First-principles data

compound; symmetry; method; volume of the conventional unit cell [Å³]; number of formula units Z
rocksalt ScN; -; r²SCAN; 90.96; 4
Mg3CdSeTe3; Amm2, No. 38; r²SCAN; 515.7; 2